Q: What does r²SCAN+rVV10 with HSE06 band edges give for F-43m SiGe(110) on Pm-3m SrTiO3(110), fit 2?
A: The band offset VBM(SiGe) − VBM(SrTiO3) is 3.26 eV and the band offset CBM(SiGe) − CBM(SrTiO3) is 0.936 eV.

Q: What does r2SCAN give for tetragonal Bi2O2Te in I4/mmm, no. 139?
A: The calculated energy gap is 0.13 eV.